DFT results

According to r²SCAN+rVV10, MgAg3Sn (space group Cmcm) has a density of 8.34 g/cm³, an energy above competing phases of 30 meV/atom, a cohesive energy of 3.02 eV/atom and a states at Fermi level of 0.27 per eV per atom.
At the r²SCAN+rVV10 level, an InAs (110)/InTaO4 (110) junction shows a work of separation of 0.67 J/m², a shortest distance across of 2.05 Å and an interface dipole of -0.14 eV.
According to hybrid DFT (HSE06), NaLi2Mg2SbO6 (space group C2/m) has a calculated least direct gap of 5.65 eV, a calculated band gap with spin-orbit coupling of 5.49 eV and a calculated least direct gap with spin-orbit coupling of 5.64 eV.
According to DFT (r2SCAN), Mg3BN3 (magnesium boronitride) (space group P63/m) (at a pressure of 12 GPa) has a calculated band gap of 3.0 eV.
According to WC, SiC2N4 (space group Pn-3m) (ε_biax = +2% in the (001) plane) has a calculated smallest direct gap of 3.988 eV.
According to HISS, MnCo4 (space group I4/m) (remark: doubtful: it relaxed to a cell whose proportions differ from the given one's by over 8%) has a density of states within about 0.4 eV of the Fermi level of 0.265 states/eV per atom, a spin polarisation near the Fermi level of -20.25 % and a largest spin moment on one atom of 4.121 μB.
According to DFT (r2SCAN), CaGa4O7 (calcium gallium oxide) (space group Pmn21) has a highest polar longitudinal frequency of 803 cm-1.
According to DFT (LDA), an ultrathin sheet of HfZr2S3Se3 (space group R3) (1-layer) (remark: doubtful: it includes the strain energy of another functional's geometry) has an energy of formation of -1.5 eV per atom.